{"compound": "ScHf2In3", "space_group": "P4/mmm", "method": "r²SCAN", "unit-cell volume [Å³]": 129.5, "number of formula units Z": 1, "volume per atom [Å³]": 21.59}
{"compound": "cubic Y4As3P", "space_group": "Pm-3m, cubic", "method": "rev-vdW-DF2", "unit-cell volume [Å³]": 190.5, "number of atoms in the cell": 8}
{"compound": "CrFeB8", "space_group": "P2/m", "method": "PET-OMat-S (machine-learned potential)", "unit-cell volume (10 atoms) [Å³]": 72.47}
{"compound": "NiAs-type AuSn", "method": "r²SCAN+rVV10", "unit-cell volume (Z = 2) [Å³]": 90.43, "volume per atom [Å³]": 22.61}
{"compound": "tetragonal RhAuPb4", "space_group": "I422, tetragonal", "method": "PBEsol", "unit-cell volume (Z = 2) [Å³]": 280.2}
{"compound": "cubic tungsten monoxide", "space_group": "Pm-3m, cubic", "method": "r²SCAN+rVV10", "unit-cell volume (6 atoms) [Å³]": 69.29}
{"compound": "MgTaO", "space_group": "Cm", "method": "r²SCAN", "unit-cell volume (Z = 52) [Å³]": 1920, "volume per atom [Å³]": 12.31}
{"compound": "monoclinic Zr3TiCo3", "space_group": "C2/m, monoclinic", "method": "r²SCAN", "unit-cell volume (28 atoms) [Å³]": 459.5, "volume per atom [Å³]": 16.41}